DFT results

Within r2SCAN with HSE06 band edges, the Ge_Mg defect in post-perovskite MgGeO₃ (optimal growth conditions for forming the defect) (remark: further charges may be stable) is found to have a ΔE_f(q = +2) with the Fermi energy at the VBM of -4.15 eV and a ΔE_f(q = +1) with the Fermi energy at the VBM of -1.23 eV.
The Li_Zn defect in defect chalcopyrite ZnGa₂S₄ (space group I4̄) (optimal growth conditions for forming the defect) was studied in r2SCAN with HSE06 band edges (remark: further charges may be stable), where its ΔE_f(q = +3) with the Fermi energy at the VBM equals 1.88 eV, its ΔE_f(q = +1) with the Fermi energy at the VBM equals 2.04 eV, its ΔE_f(q = 0) with the Fermi energy at the VBM equals 1.23 eV and its ΔE_f(q = -1) with the Fermi energy at the VBM equals 1.88 eV.
Si on Al's site in GaAlSb2 (space group I-42d) (in the growth that favours it most) was studied in r2SCAN+rVV10 with HSE06 band edges, where its ΔE_f(q = +1) with the Fermi energy at the VBM equals 0.18 eV, its ΔE_f(q = 0) with the Fermi energy at the VBM equals 1.57 eV, its ΔE_f(q = -1) with the Fermi energy at the VBM equals 2.70 eV and its ΔE_f(q = -2) with the Fermi energy at the VBM equals 4.63 eV.
Within r2SCAN with HSE06 band edges, N on O's site in Y3Ga5O12 (space group Ia-3d) (in the growth that favours it most) (remark: further charges may be stable) is found to have a ΔE_f(q = +3) with the Fermi energy at the VBM of -1.81 eV, a ΔE_f(q = +2) with the Fermi energy at the VBM of -0.72 eV, a ΔE_f(q = +1) with the Fermi energy at the VBM of 0.99 eV, a ΔE_f(q = 0) with the Fermi energy at the VBM of 2.69 eV and a ΔE_f(q = -1) with the Fermi energy at the VBM of 5.24 eV.
The Oᵢ defect in CdMoTeO₆ (space group P4̄2₁m) (optimal growth conditions for forming the defect) was studied in r2SCAN+rVV10 with HSE06 band edges, where its ΔE_f(q = 0) with the Fermi energy at the VBM equals 2.36 eV, its ΔE_f(q = -1) with the Fermi energy at the VBM equals 4.76 eV and its ΔE_f(q = -2) with the Fermi energy at the VBM equals 6.63 eV.
The Al_Ti defect in Cu₂MgTiS₄ (space group I4̄2m) (optimal growth conditions for forming the defect) was studied in r2SCAN with HSE06 band edges, where its ΔE_f(q = 0) with the Fermi energy at the VBM equals 0.61 eV and its ΔE_f(q = -1) with the Fermi energy at the VBM equals 0.77 eV.
Within r2SCAN with HSE06 band edges, C on P's site in Cu2P7 (space group C2/m) (site 8j at 0.12 0.34 0.17, in the growth that favours it most) is found to have a ΔE_f(q = 0) with the Fermi energy at the VBM of 2.10 eV and a ΔE_f(q = -1) with the Fermi energy at the VBM of 2.15 eV.
Within r2SCAN+rVV10 with HSE06 band edges, the V_As defect in GeAs₄Se₇ (space group P3̄m1) (defect at 2d (1/3, 2/3, 0.16), optimal synthesis conditions for its formation) is found to have a ΔE_f(q = +1) with the Fermi energy at the VBM of 0.59 eV, a ΔE_f(q = 0) with the Fermi energy at the VBM of 0.17 eV, a ΔE_f(q = -1) with the Fermi energy at the VBM of 0.17 eV, a ΔE_f(q = -2) with the Fermi energy at the VBM of 0.17 eV and a ΔE_f(q = -3) with the Fermi energy at the VBM of 0.18 eV.
Within r2SCAN with HSE06 band edges, Bi on Ge's site in Bi12GeO20 (space group I23) (in the growth that favours it most) is found to have a ΔE_f(q = -1) with the Fermi energy at the VBM of 2.59 eV.
The As_Te defect in K₂Te₃ (space group Pnma) (4c site at fractional coordinates (0.38, 0.25, 0.19), growth optimized for forming this defect) was studied in r2SCAN+rVV10 with HSE06 band edges (remark: further charges may be stable), where its ΔE_f(q = 0) with the Fermi energy at the VBM equals 0.48 eV and its ΔE_f(q = -1) with the Fermi energy at the VBM equals 1.41 eV.
Vanadium incorporated on the Si sublattice in SiP₂O₇ (space group P6₃/m) (optimal growth conditions for forming the defect) was studied in r2SCAN with HSE06 band edges, where its ΔE_f(q = -1) with the Fermi energy at the VBM equals 4.53 eV, its ΔE_f(q = -2) with the Fermi energy at the VBM equals 11.38 eV and its ΔE_f(q = -3) with the Fermi energy at the VBM equals 19.19 eV.
Si vacancy in CsSmSiS4 (space group P212121) (in the growth that favours it most) was studied in r2SCAN+rVV10 with HSE06 band edges, where its ΔE_f(q = -4) with the Fermi energy at the VBM equals 12.62 eV.